Computed values

- rhombohedral GeTe(11-20) deposited on α-Bi2Ti4O11(201): r2SCAN+rVV10 work per unit area to separate the interface into two free surfaces 0.44 J m-2, shortest interatomic distance across the interface 1.90 Å, dipole-induced potential shift at the interface -0.05 eV
- rhombohedral CaCN2(11-20) deposited on hexagonal WSe2(0001): r2SCAN+rVV10 work per unit area to separate the interface into two free surfaces 0.335 J m-2, shortest interatomic distance across the interface 3.19 Å, dipole-induced potential shift at the interface -0.0651 eV
- tetragonal CuInSe2(110) deposited on cubic CuI(110): r2SCAN+rVV10 reversible work per unit area to separate the interface into two free surfaces 0.73 J m-2, shortest interatomic distance across the interface 2.34 Å, dipole-induced energy shift at the interface 0.19 eV
- Pm-3m YZn(100) on I4/mcm Co2B(211): r2SCAN+rVV10 work per unit area to separate the interface into two free surfaces 3.81 J m-2, shortest interatomic distance across the interface 2.60 Å, contact potential difference Φ(YZn) − Φ(Co2B) -1.89 eV
- tetragonal AgGaS2(101) deposited on cubic GaAs(110): r2SCAN+rVV10 work per unit area to separate the interface into two free surfaces 0.658 J m-2, shortest interatomic distance across the interface 2.28 Å, dipole-induced potential shift at the interface 0.494 eV
- cubic ScAl3(110) deposited on L21 Co2FeAl(110): r2SCAN+rVV10 work per unit area to separate the interface into two free surfaces 3.77 J m-2, shortest interatomic distance across the interface 2.36 Å, contact potential difference Φ(ScAl3) − Φ(Co2FeAl) -0.75 eV
- hexagonal Cr2AlC(0001) deposited on cubic ScAl3(111): r2SCAN+rVV10 work per unit area to separate the interface into two free surfaces 4.73 J m-2, shortest interatomic distance across the interface 2.64 Å, contact potential difference Φ(Cr2AlC) − Φ(ScAl3) 0.32 eV
- I4/mmm In(110) on Fm-3m TaN(100), fit 2: r2SCAN+rVV10 work per unit area to separate the interface into two free surfaces 1.22 J m-2, shortest interatomic distance across the interface 2.91 Å, contact potential difference Φ(In) − Φ(TaN) 0.963 eV
- Pm-3m ErMg(100) on Pnma LaRhO3(100): r2SCAN+rVV10 (remark: this method failed a lab check: work of separation) work per unit area to separate the interface into two free surfaces 5.88 J m-2
- Fm-3m YSb(100) on P42/mnm MoO2(001): r2SCAN+rVV10 work per unit area to separate the interface into two free surfaces 1.21 J m-2, shortest interatomic distance across the interface 2.20 Å, contact potential difference Φ(YSb) − Φ(MoO2) -0.44 eV
- tetragonal MgF2(110) deposited on zinc-blende ZnTe(110): r2SCAN+rVV10 work per unit area to separate the interface into two free surfaces 0.213 J m-2, shortest interatomic distance across the interface 2.28 Å, dipole-induced potential shift at the interface -0.243 eV
- cubic TiW(110) [bcc (110)] deposited on cubic CdTe(110): r2SCAN+rVV10 (remark: this method failed a lab check: work of separation) work per unit area to separate the interface into two free surfaces 2.02 J m-2
- cubic Y2O3(110) deposited on orthorhombic GdAlO3(001): r2SCAN+rVV10 work per unit area to separate the interface into two free surfaces 2.06 J m-2, shortest interatomic distance across the interface 2.17 Å, dipole-induced potential shift at the interface -2.11 eV
- α-Pt2Si(101) deposited on cubic VN(100): r2SCAN+rVV10 work per unit area to separate the interface into two free surfaces 1.49 J m-2, shortest interatomic distance across the interface 2.19 Å, contact potential difference Φ(Pt2Si) − Φ(VN) 1.24 eV
- rutile IrO2(100) deposited on cubic MgAl2O4(110): r2SCAN+rVV10 (remark: this method failed a lab check: work of separation) work per unit area to separate the interface into two free surfaces 2.49 J m-2
- SiC(110) (F-43m) deposited on perovskite LaLuO3(001): r2SCAN+rVV10 work per unit area to separate the interface into two free surfaces 2.36 J m-2, shortest interatomic distance across the interface 1.67 Å, dipole-induced potential shift at the interface 2.26 eV
- cubic ScPtSb(100) deposited on cubic BaZrO3(100): r2SCAN+rVV10 work per unit area to separate the interface into two free surfaces 1.10 J m-2, shortest interatomic distance across the interface 2.14 Å, dipole-induced potential shift at the interface 1.87 eV
- hexagonal BN(0001) deposited on M'-GdTaO4(010): r2SCAN+rVV10 work per unit area to separate the interface into two free surfaces 0.324 J m-2, shortest interatomic distance across the interface 2.75 Å, dipole-induced potential shift at the interface -0.189 eV
- chalcopyrite MgGeP2(110) deposited on trigonal ZrSe2(0001): r2SCAN+rVV10 work per unit area to separate the interface into two free surfaces 0.254 J m-2, shortest interatomic distance across the interface 2.93 Å, dipole-induced potential shift at the interface -0.0487 eV
- cubic YbHg(111) deposited on hexagonal Zr(0001): r2SCAN+rVV10 work per unit area to separate the interface into two free surfaces 2.50 J m-2, shortest interatomic distance across the interface 2.88 Å, contact potential difference Φ(YbHg) − Φ(Zr) -0.45 eV
- α2-Ti3Al(0001) deposited on β-TeO3(0001): r2SCAN+rVV10 (remark: this method failed a lab check: work of separation) work per unit area to separate the interface into two free surfaces 8.59 J m-2
- monoclinic Nb2O5(100) deposited on hexagonal BeO(0001)B, coincidence cell 3: r2SCAN+rVV10 work per unit area to separate the interface into two free surfaces 1.97 J m-2, shortest interatomic distance across the interface 1.66 Å, dipole-induced potential shift at the interface -0.566 eV
- orthorhombic Ru5Si3(010) deposited on zircon-type NbBO4(100): r2SCAN+rVV10 (remark: this method failed a lab check: work of separation) work per unit area to separate the interface into two free surfaces 1.92 J m-2
- Mg(0001) coating on Al-ended Ti2AlN(0001): r2SCAN+rVV10 reversible work per unit area to separate the interface into two free surfaces 1.73 J m-2, min(W_sep, 2γ_metal) 1.33 J m-2, wetting angle 0 °, interface distance d_int 2.46 Å
- L12 NbRh3(100) deposited on cubic CdF2(111), coincidence cell 3: r2SCAN+rVV10 (remark: this method failed a lab check: work of separation) work per unit area to separate the interface into two free surfaces 1.58 J m-2
- trigonal La2O2S(0001) deposited on trigonal Ge2Sb2Te5(0001): r2SCAN+rVV10 work per unit area to separate the interface into two free surfaces 0.43 J m-2, shortest interatomic distance across the interface 3.53 Å, dipole-induced potential shift at the interface -0.17 eV
- P-43m Cu3TaSe4(100) on F-43m BeSe(100): r2SCAN+rVV10 work per unit area to separate the interface into two free surfaces 0.50 J m-2, shortest interatomic distance across the interface 2.27 Å, dipole-induced potential shift at the interface -1.36 eV
- cubic CdS(110) deposited on tetragonal AlGaAs2(100) [zincblende (110)]: r2SCAN+rVV10 work per unit area to separate the interface into two free surfaces 1.71 J m-2, shortest interatomic distance across the interface 2.30 Å, dipole-induced potential shift at the interface -0.0906 eV
- P3121 Se(10-10) on Fm-3m CaF2(110), fit 2: r2SCAN+rVV10 work per unit area to separate the interface into two free surfaces 0.262 J m-2, shortest interatomic distance across the interface 2.84 Å, dipole-induced potential shift at the interface 0.0706 eV
- monoclinic ZrTe3(001) deposited on pyrochlore Gd2Ti2O7(110): r2SCAN+rVV10 (remark: this method failed a lab check: work of separation) work per unit area to separate the interface into two free surfaces 0.29 J m-2
- Fm-3m NaF(100) on Fm-3m Rb2PtCl6(100), fit 2: r2SCAN+rVV10 work per unit area to separate the interface into two free surfaces 0.157 J m-2, shortest interatomic distance across the interface 2.80 Å, dipole-induced potential shift at the interface -0.240 eV
- I4/mmm In(101) on Cmcm Zr3AlN(001), fit 2: r2SCAN+rVV10 work per unit area to separate the interface into two free surfaces 2.28 J m-2, shortest interatomic distance across the interface 2.85 Å, contact potential difference Φ(In) − Φ(Zr3AlN) 0.0187 eV